DFT results

r2SCAN gives Na2NiH5 (P4/mmm, tetragonal) a Fermi-level density of states of 0.076 per eV per atom.